Computed values

## cobalt hafnium silicide Co2HfSi2 (I4/mmm), biaxial ε_∥ = -3%, (100) plane
r²SCAN results
room-temperature resistivity: 12.2 uOhm cm